According to r2SCAN, Ba$_7$PtAu$_3$ in Cm, No. 8 has an E_above_hull of 66 meV per atom, an atomisation energy per atom of 3.33 eV/atom, a D(E$_F$) of 0.74 per eV per atom, a Sommerfeld parameter γ from the bare DOS at E$_F$ of 19.0 mJ/(mol K²), a calculated density of 6.44 g/cc and a DFT+SOC formation energy of -0.572 eV/atom. According to r2SCAN, CrNiSi in P$\bar{6}$2m, No. 189 has an E_above_hull of 20 meV per atom, an atomisation energy per atom of 4.68 eV/atom, a D(E$_F$) of 0.38 per eV per atom, a Sommerfeld parameter γ from the bare DOS at E$_F$ of 2.67 mJ/(mol K²) and a calculated density of 6.28 g/cc. According to r2SCAN, Sc3HfZr in C2/m has an E_above_hull of 65 meV per atom, an atomisation energy per atom of 4.77 eV/atom, a D(E$_F$) of 1.33 per eV per atom, a Sommerfeld parameter γ from the bare DOS at E$_F$ of 15.70 mJ/(mol K²), a calculated density of 5.62 g/cc and a DFT+SOC formation energy of 0.053 eV/atom. At the r2SCAN level, NiRuAl2 in P4/mmm shows an E_above_hull of 39 meV per atom, an atomisation energy per atom of 5.27 eV/atom, a D(E$_F$) of 0.33 per eV per atom, a Sommerfeld parameter γ from the bare DOS at E$_F$ of 3.12 mJ/(mol K²) and a calculated density of 7.05 g/cc. According to r2SCAN, Pd$_{14}$AgGe in Amm2, No. 38 has an E_above_hull of 56 meV per atom, an atomisation energy per atom of 4.08 eV/atom, a D(E$_F$) of 1.16 per eV per atom, a Sommerfeld parameter γ from the bare DOS at E$_F$ of 43.7 mJ/(mol K²) and a calculated density of 11.52 g/cc. At the r2SCAN+U level, CaScCr$_2$O$_8$ in I$\bar{4}$m2, No. 119 shows an E_above_hull of 75 meV per atom, a D(E$_F$) of 0.15 per eV per atom, a Sommerfeld parameter γ from the bare DOS at E$_F$ of 4.1 mJ/(mol K²) and a calculated density of 3.54 g/cc. According to r2SCAN, Ca$_3$LaIr$_2$ in C2/m, No. 12 has an E_above_hull of 31 meV per atom, an atomisation energy per atom of 4.53 eV/atom, a D(E$_F$) of 0.52 per eV per atom, a Sommerfeld parameter γ from the bare DOS at E$_F$ of 7.38 mJ/(mol K²), a calculated density of 6.74 g/cc and a DFT+SOC formation energy of -0.425 eV/atom. According to r2SCAN, Y$_3$Fe$_6$Co$_2$Ni in R$\bar{3}$m, No. 166 has an E_above_hull of 83 meV per atom, an atomisation energy per atom of 4.61 eV/atom, a D(E$_F$) of 0.61 per eV per atom, a Sommerfeld parameter γ from the bare DOS at E$_F$ of 17.3 mJ/(mol K²) and a calculated density of 6.94 g/cc.